DFT results

FeTlS$_{2}$ [C2/m] | DFT (r2SCAN) | net magnetic moment: 0.00 μB/formula unit
monoclinic copper germanium sulfide | r2SCAN+rVV10 | magnetic moment: 0.00 μB/formula unit
V3Se2S2 [C2/m] | DFT (r2SCAN) | total magnetic moment: 0.00 μB per formula unit
Fe5Co2Pt2Ni [P4/mmm] | DFT (r2SCAN) (remark: another spin order may be lower) | net magnetic moment: 19.70 μB/formula unit
AuHfSc [P4mm] | DFT (r2SCAN) | magnetic moment: 0.00 μB per formula unit
Nb$_{3}$Ni$_{2}$K$_{3}$O$_{12}$ [P31m] | DFT (r2SCAN) (remark: another spin order may be lower) | total spin moment per formula unit: 6.0 μB
MoTe [Cmcm] | r2SCAN+rVV10 | total spin moment per formula unit: 0.00 μB
TaIr$_{3}$O$_{8}$ [Immm] | DFT (r2SCAN) (remark: the magnetic order is undecided) | net magnetic moment: 0.20 μB per formula unit
NpLa$_{2}$Rb$_{2}$S$_{6}$ [C2/m] | r2SCAN+rVV10 | magnetic moment: 3.00 μB per formula unit
Zr$_{4}$MgN$_{6}$ [C2/m] | DFT (r2SCAN) | magnetic moment: 0.00 μB/formula unit
NbCsB$_{2}$O$_{6}$ [Pmn2$_{1}$] | DFT (r2SCAN) | net magnetic moment: 0.00 μB/formula unit
Na3AgMg4(PO4)4·4H2O [P1] | hybrid DFT (HSE06) | magnetic moment: 0.00 μB per formula unit
MoAg$_{2}$Br$_{6}$ [R$\bar{3}$] | HSEsol | net magnetic moment: 2.00 μB/formula unit
HgMg$_{2}$ [I4$_{1}$/amd] | DFT (r2SCAN) | magnetic moment: 0.00 μB per formula unit
AuZnV$_{6}$ [Pm$\bar{3}$] | DFT (r2SCAN) (remark: another spin order may be lower) | total magnetic moment: 3.24 μB/formula unit
hexagonal CsVCl3 [P63/mmc] | WC (remark: not the ground state) | total spin moment: 3.00 μB per formula unit